Computed values

| compound | symmetry | method | result |
|---|---|---|---|
| Sr4Ir3C5 | #12 | r2SCAN meta-GGA | imaginary part of the interband dielectric function at 3 eV 6.6; imaginary part of the interband dielectric function at 5 eV 4.2 |
| Zr2PdZn | #123 | r2SCAN meta-GGA | imaginary part of the interband dielectric function at 3 eV 10; imaginary part of the interband dielectric function at 5 eV 7.5 |
| CaCuGe | #194 | r2SCAN meta-GGA | imaginary part of the interband dielectric function at 0.5 eV 14; imaginary part of the interband dielectric function at 0.75 eV 8.9; imaginary part of the interband dielectric function at 1 eV 18; imaginary part of the interband dielectric function at 1.25 eV 14; imaginary part of the interband dielectric function at 1.5 eV 14; imaginary part of the interband dielectric function at 2 eV 16 |
| La2Ir2Pt2P3 | #119 | r2SCAN meta-GGA | imaginary part of the interband dielectric function at 0.5 eV 18; imaginary part of the interband dielectric function at 0.75 eV 12; imaginary part of the interband dielectric function at 1 eV 10; imaginary part of the interband dielectric function at 1.25 eV 18; imaginary part of the interband dielectric function at 1.5 eV 21; imaginary part of the interband dielectric function at 2 eV 14 |
| SrLa2P | R-3m | r²SCAN+rVV10 | imaginary part of the interband dielectric function at 3 eV 5.4; imaginary part of the interband dielectric function at 5 eV 4.1 |
| YRh3SiB | P-6m2 | r2SCAN meta-GGA | imaginary part of the interband dielectric function at 3 eV 8.7; imaginary part of the interband dielectric function at 5 eV 7.8 |
| SrCaAg | #62 | r2SCAN meta-GGA | imaginary part of the interband dielectric function at 0.5 eV 63; imaginary part of the interband dielectric function at 0.75 eV 41; imaginary part of the interband dielectric function at 1 eV 29; imaginary part of the interband dielectric function at 1.25 eV 24; imaginary part of the interband dielectric function at 1.5 eV 17; imaginary part of the interband dielectric function at 2 eV 6.6 |
| Rh6Zn5Si | Immm | r2SCAN meta-GGA | imaginary part of the interband dielectric function at 3 eV 12; imaginary part of the interband dielectric function at 5 eV 4.6 |
| ordered Hf0.75Zr0.25Rh | #166 | r2SCAN meta-GGA | imaginary part of the interband dielectric function at 0.5 eV 140; imaginary part of the interband dielectric function at 0.75 eV 70; imaginary part of the interband dielectric function at 1 eV 38; imaginary part of the interband dielectric function at 1.25 eV 27; imaginary part of the interband dielectric function at 1.5 eV 19; imaginary part of the interband dielectric function at 2 eV 14 |
| Y3IrIn3Ge2 | #189 | r2SCAN meta-GGA | imaginary part of the interband dielectric function at 0.5 eV 14; imaginary part of the interband dielectric function at 0.75 eV 4.4; imaginary part of the interband dielectric function at 1 eV 6.2; imaginary part of the interband dielectric function at 1.25 eV 13; imaginary part of the interband dielectric function at 1.5 eV 19; imaginary part of the interband dielectric function at 2 eV 22 |
| CuNiO2 | #194 | r²SCAN+U | imaginary part of the interband dielectric function at 3 eV 0.84; imaginary part of the interband dielectric function at 5 eV 6.1 |
| Sr3Ag4Sn4 | #71 | r2SCAN meta-GGA | imaginary part of the interband dielectric function at 0.5 eV 34; imaginary part of the interband dielectric function at 0.75 eV 34; imaginary part of the interband dielectric function at 1 eV 27; imaginary part of the interband dielectric function at 1.25 eV 18; imaginary part of the interband dielectric function at 1.5 eV 13; imaginary part of the interband dielectric function at 2 eV 11 |
| SrCuBi2 | #139 | r²SCAN+rVV10 | imaginary part of the interband dielectric function at 0.5 eV 46; imaginary part of the interband dielectric function at 0.75 eV 37; imaginary part of the interband dielectric function at 1 eV 15; imaginary part of the interband dielectric function at 1.25 eV 5.3; imaginary part of the interband dielectric function at 1.5 eV 3.2; imaginary part of the interband dielectric function at 2 eV 3.3 |
| YAuGa | #44 | r2SCAN meta-GGA | imaginary part of the interband dielectric function at 0.5 eV 21; imaginary part of the interband dielectric function at 0.75 eV 30; imaginary part of the interband dielectric function at 1 eV 26; imaginary part of the interband dielectric function at 1.25 eV 37; imaginary part of the interband dielectric function at 1.5 eV 25; imaginary part of the interband dielectric function at 2 eV 15 |
| TaW2Mo | #44 | r2SCAN meta-GGA | imaginary part of the interband dielectric function at 3 eV 22; imaginary part of the interband dielectric function at 5 eV 20 |
| NiPtZn3Sn2 | P63/mmc | r2SCAN meta-GGA | imaginary part of the interband dielectric function at 3 eV 16; imaginary part of the interband dielectric function at 5 eV 7.8 |